First-principles data

Formula	Space group	Case	Theory	Remark	Result
monoclinic TiTa5C6	C2/m	-	r2SCAN meta-GGA	-	distance between the nearest titanium and carbon atoms 2.20 Å; distance between the nearest tantalum and carbon atoms 2.21 Å
Sc6CO2N3	C2/m	-	r2SCAN meta-GGA	-	Sc 3d projected DOS at the Fermi level (states/eV per Sc atom) 0.24; C 2p projected DOS at the Fermi level (states/eV per C atom) 0.056; O 2p projected DOS at the Fermi level (states/eV per O atom) 0.025; N 2p projected DOS at the Fermi level (states/eV per N atom) 0.032
monoclinic TlTiVCl6	C2/c	-	r2SCAN+U+rVV10 shifted to the HSE06 gap	-	refractive index at 12° from [001] at a wavelength of 589 nm 1.95; refractive index along the b axis at 589 nm 1.96; RI at 589 nm (vibration direction 12° from a) 2.06
C8H4O4Sn	C2	holes	r2SCAN + spin-orbit coupling	The holes are so heavy that they may hop rather than move in bands, which the calculation assumes	600 K Seebeck coefficient when doped to 1e+18 carriers per cubic centimeter 754 uV/K; 600 K Seebeck coefficient when doped to 1e+19 carriers per cubic centimeter 556 uV/K; 600 K Seebeck coefficient when doped to 1e+20 carriers per cubic centimeter 356 uV/K; 600 K Seebeck coefficient when doped to 1e+21 carriers per cubic centimeter 148 uV/K